{"compound": "C4H18Cl2CuN10O2", "space_group": "P-1", "method": "r2SCAN+rVV10", "per-atom electron population of the occupied Cu(3d) states": 9.3, "band center ε_3d − E_VBM of occupied Cu states [eV]": -2.56, "per-atom electron population of the occupied C(2p) states": 1.7, "band center ε_2p − E_VBM of occupied C states [eV]": -7.15, "per-atom electron population of the occupied O(2p) states": 5.0, "band center ε_2p − E_VBM of occupied O states [eV]": -5.05}
{"compound": "Ba3Au2Sn2", "space_group": "C2/m", "method": "r2SCAN", "ΔHf [eV atom⁻¹]": -0.79}
{"compound": "RuAsTe", "space_group": "P21/c", "system": "at 600 K", "method": "r2SCAN", "lattice thermal conductivity (kL) [W m-1 K-1]": 9.0, "isotope-pure lattice thermal conductivity (LTC) [W m-1 K-1]": 9.3, "lattice thermal conductivity at a crystallite size of 100 nm [W m-1 K-1]": 6.1, "lattice heat diffusivity [mm²/s]": 4.4, "isochoric heat capacity Cv [MJ/(m³ K)]": 2.04, "heat-capacity-weighted anharmonic linewidth-to-frequency ratio in percent": 0.54}
{"compound": "Rb3Re2OBr10", "space_group": "I4/mmm", "method": "r2SCAN+rVV10", "electron effective mass m* [m₀]": 16.00}
{"compound": "AgZn2AlSe2S2", "space_group": "Fmm2", "method": "PET-MAD-S 1.6 (machine-learned potential)", "volume per atom [Å³ per atom]": 22.0}
{"compound": "orthorhombic Bi2SiO5", "space_group": "Cmc21", "system": "O self-interstitial", "method": "r2SCAN with HSE06 band edges", "remark": "further charges may be stable", "(3+/2+) triple donor level above the valence band [eV]": 0.29, "(3+/2+) triple donor level below the conduction band [eV]": 3.73, "(2+/0) transition level above the valence band [eV]": 0.66, "(2+/0) transition level below the conduction band [eV]": 3.36, "(-/2-) double acceptor level above the valence band [eV]": 1.71, "(-/2-) double acceptor level below the conduction band [eV]": 2.32}
{"compound": "ScRhGaAl4", "space_group": "P4/mmm", "method": "HSE06", "volume per atom [Å³ per atom]": 16.8}
{"compound": "Ta2OsB2", "space_group": "P4/mnc", "method": "r2SCAN", "bulk elastic modulus [GPa]": 322}
{"compound": "C30H36Br2N2O4", "space_group": "P-1", "method": "HSE06", "theoretical lowest direct bandgap [eV]": 2.59, "bandgap calculated with spin–orbit coupling (SOC) [eV]": 2.56}
{"compound": "Ba5Si3F", "space_group": "I4/mcm", "method": "r2SCAN", "spectral reflectance R(λ) at 450 nm [%]": 37, "spectral reflectance R(λ) at 550 nm [%]": 44, "spectral reflectance R(λ) at 633 nm [%]": 46, "spectral reflectance R(λ) at 650 nm [%]": 47}
{"compound": "CsSr2PuO5", "space_group": "Immm", "method": "r2SCAN", "ΔHf [eV atom⁻¹]": -2.88}
{"compound": "(0001) Sc3Zr surface", "space_group": "P63/mmc", "system": "5.1 Å film", "method": "TM", "work function φ [eV]": 3.80}